Calculated properties

| Crystal | Symmetry | Theory | Share of polar phonons in the pure crystal's scattering of electrons at 900 K [%] | Ratio of the best axis's peak power factor with electrons at 900 K by AMSET to the worst axis's at that doping | Peak power factor with electrons at 900 K by AMSET along the best axis [μW/(cm K²)] | Conductivity with 10¹⁹ electrons per cm³ at 900 K by AMSET [S/cm] | Mobility with 10¹⁹ electrons per cm³ at 900 K by AMSET [cm²/(V s)] |
|---|---|---|---|---|---|---|---|
| MgZnTeSe | R3m | AMSET without the carriers' screening of phonons (r²SCAN's bands fitted to HSE06's, with spin-orbit coupling) | 95 | 1.3 | 6.7 | 87 | 54 |